We ran r2SCAN, with a whole hole on NbV3Cr4Al4 (P-3m1) (element: Al, hole: whole) (remark: may be 1 to 2 eV off in a magnet with no gap) and found that its first inflection point of the Al K-edge with a full core hole is 1559.0 eV, its Al K-edge first-peak energy with a full core hole is 1565.0 eV and its Al K-edge XAS energy at maximum intensity, E_max (FCH) is 1565.0 eV.